[r2SCAN+D3(BJ)] monoclinic TiVPtS₆ in Cm: volume = 19 Å³ per atom
[DFT (LDA)] trigonal Bi₄P₂Se₃ in P3̄m1: lowest optical phonon at the zone centre (negative if imaginary) = 26.45 cm⁻¹
[r2SCAN+rVV10] monoclinic Cs₂MgU₂S₆ in C2/m: calculated band gap with spin-orbit coupling = 0.00 eV
[DFT (r2SCAN)] CaLaAgGa in F-43m: plasma frequency = 4.21 eV, rms Fermi velocity = 4.95 ×10⁵ m/s, resistivity times mean free path = 15.1 ×10⁻¹⁶ Ω m²